Computed values

r2SCAN with HSE06 band edges run on sodium thioarsenite (space group P213), N_S, in the growth that favours it most finished: defect formation energy at the valence band maximum (q = +2) = 2.04 eV, defect formation energy at the valence band maximum (q = +1) = 2.29 eV, defect formation energy at the valence band maximum (q = 0) = 2.71 eV, defect formation energy at the valence band maximum (q = -1) = 4.54 eV